Simulation summary

Compound, Space group, Functional, Enthalpy of formation [eV per atom]
rhombohedral KNiSe2, "R-3m, No. 166", r2SCAN, -0.65
triclinic Lu2HfO5, "P-1, No. 2", r2SCAN, -3.83
SrBCCl, Cmce, r2SCAN, -1.30
Zr2BS MAX phase, -, r2SCAN, -1.38
Ag2PSe3, P-1, r²SCAN+D4, -0.13
orthorhombic K2PdP2, "Cmcm, No. 63", r²SCAN+rVV10, -0.41
triclinic CaFeF6, "P-1, No. 2", r²SCAN+U, -2.90
monoclinic AlRhF8, "C2/m, No. 12", r2SCAN, -2.34